Simulation summary

According to r2SCAN-L, BaCuAlSi2 (space group I-4m2) has a density of states within about 0.2 eV of the Fermi energy of 0.217 states/eV per atom.

According to HSE06 hybrid DFT, ZnPd2Ag (space group Fm-3m) (in the unit cell of MgPd2Ag) has a density of states within about 0.2 eV of the Fermi energy of 0.138 states/eV per atom.

According to HSE06 hybrid DFT, CrAg3Te4 (space group P-43m) has a density of states within about 0.2 eV of the Fermi energy of 0.376 states/eV per atom, a spin polarisation of the electronic states near the Fermi level of 71.29 %, a GH of 2.52 GPa, a Hill-averaged Young's modulus of 7.14 GPa, an elastic constant C11 of 22.90 GPa and an elastic constant C12 of 9.50 GPa.

According to BEEF-vdW, Zr4PdAu (space group P4/mmm) has a density of states within about 0.2 eV of the Fermi energy of 0.575 states/eV per atom, a GH of 44.64 GPa, a Hill-averaged Young's modulus of 118.9 GPa, an elastic constant C11 of 186.4 GPa, an elastic constant C12 of 68.79 GPa and an elastic constant C13 of 105.6 GPa.

According to r2SCAN meta-GGA, HfWCSi (space group R3m) has a density of states within about 0.2 eV of the Fermi energy of 0.249 states/eV per atom and a mean Fermi speed of 3.683 10⁵ m/s.

According to HISS, IrAl8 (space group I4/mmm) ((110) plane strained biaxially by -0.75%) has a density of states within about 0.2 eV of the Fermi energy of 0.353 states/eV per atom, an E_strained − E_unstrained of 1.210 meV atom⁻¹ and a ⟨σ∥⟩ (tension positive) of -1.831 GPa.

At the vdW-DF2 level, SrRuO3 (space group P63mc) (external pressure of 15 GPa) shows a density of states within about 0.2 eV of the Fermi energy of 0.737 states/eV per atom.

According to r2SCAN meta-GGA, Zr2Ge (space group I4/mcm) has a density of states within about 0.2 eV of the Fermi energy of 0.437 states/eV per atom.

At the r2SCAN+SOC level, a (110) slab of La4HfAs5 (space group I4) (13.3 Å thick film) shows a density of states within about 0.2 eV of the Fermi energy of 0.253 states/eV per atom.

According to optB86b-vdW, a (100) slab of Pt5Sn (space group Cmmm) (10.0 Å thick film) has a density of states within about 0.2 eV of the Fermi energy of 0.769 states/eV per atom.

According to DFT (PBEsol), HfLuB4 (space group Pmmm) has a density of states within about 0.2 eV of the Fermi energy of 0.190 states/eV per atom, a GH of 222.8 GPa, a Hill-averaged Young's modulus of 502.7 GPa, a Poisson's ratio νH in the Hill approximation of 0.128, a longitudinal sound velocity vl (polycrystalline) of 6.986 km s⁻¹ and an aggregate shear-wave velocity VS of 4.563 km s⁻¹.

At the SCAN level, Cu2Al3 (space group P-3m1) (in the unit cell of Ru2Al3) shows a density of states within about 0.2 eV of the Fermi energy of 0.266 states/eV per atom.

According to DFT (PBEsol), Y2CrRu2 (space group Immm) has a density of states within about 0.2 eV of the Fermi energy of 0.967 states/eV per atom, a GH of 38.71 GPa, a Hill-averaged Young's modulus of 105.9 GPa, a Poisson's ratio νH in the Hill approximation of 0.368, a longitudinal sound velocity vl (polycrystalline) of 4.929 km s⁻¹ and an aggregate shear-wave velocity VS of 2.253 km s⁻¹.

According to DFT-LDA, WC-type HfS (ε_biax = +2.4% in the (11-20) plane, all other strains zero) has a density of states within about 0.2 eV of the Fermi energy of 0.066 states/eV per atom.

According to WC, RhSn2 (space group Fm-3m) (ε_biax = +2% in the (001) plane, all other strains zero) has a density of states within about 0.2 eV of the Fermi energy of 0.419 states/eV per atom, a mean Fermi speed of 7.872 10⁵ m/s, an E_strained − E_unstrained of 12.56 meV atom⁻¹ and a ⟨σ∥⟩ (tension positive) of 4.464 GPa.

At the r2SCAN+SOC level, V2CSi (space group Pmn21) shows a density of states within about 0.2 eV of the Fermi energy of 0.476 states/eV per atom.

According to r2SCAN+rVV10, PtMoTe4 (space group P-6m2) has a density of states within about 0.2 eV of the Fermi energy of 0.431 states/eV per atom.

At the r2SCAN meta-GGA level, LaIrGa2 (space group Cmcm) shows a density of states within about 0.2 eV of the Fermi energy of 0.612 states/eV per atom.

At the HSE06 hybrid DFT level, NiSc (space group Cmcm) shows a density of states within about 0.2 eV of the Fermi energy of 0.499 states/eV per atom, a mean Fermi speed of 4.816 10⁵ m/s, a GH of 39.37 GPa, a Hill-averaged Young's modulus of 104.7 GPa, a Poisson's ratio νH in the Hill approximation of 0.330 and a longitudinal sound velocity vl (polycrystalline) of 5.422 km s⁻¹.

At the WC level, Sr2Au3Sn (space group R-3m) shows a density of states within about 0.2 eV of the Fermi energy of 0.413 states/eV per atom.

According to r2SCAN meta-GGA, Pd2In3 (space group P-3m1) (+2% [11-20] uniaxial strain, lateral dimensions fixed) has a density of states within about 0.2 eV of the Fermi energy of 0.288 states/eV per atom, an E_strained − E_unstrained of 3.585 meV atom⁻¹ and a uniaxial stress (+ tensile, − compressive) of 2.711 GPa.

At the rSCAN level, Zr2CrAg (space group P4/mmm) ((001) plane strained biaxially by -1%) shows a density of states within about 0.2 eV of the Fermi energy of 0.952 states/eV per atom and a mean Fermi speed of 3.190 10⁵ m/s.

At the r2SCAN+rVV10 level, HfZrS3Te (space group P3m1) shows a density of states within about 0.2 eV of the Fermi energy of 0.189 states/eV per atom.

At the vdW-DF3-opt1 level, Ti2Si2WC5 (space group P3m1) shows a density of states within about 0.2 eV of the Fermi energy of 0.389 states/eV per atom.